Simulation summary

formula, symmetry, theory, E_hull [meV/atom], atomization energy per atom [eV/atom], density of states at the Fermi energy [per eV per atom], band value of the electronic specific heat coefficient [mJ/(mol K²)], density ρ [g/cc], formation energy E_f calculated with spin–orbit coupling (SOC) [eV/atom], experimental value
Au₅Ca₄Ge₃, Cm, r2SCAN meta-GGA, 2, 3.87, 0.35, 9.8, 8.83, -0.792, -
L10 AuAg, P4/mmm, r2SCAN meta-GGA, 0.0, 3.22, 0.26, 1.22, 14.58, -0.077, "Ag0.5Au0.5 (alloy, Fm-3m): formation enthalpy -0.95 kcal/mol, or -0.0412 eV/atom (solid solution)"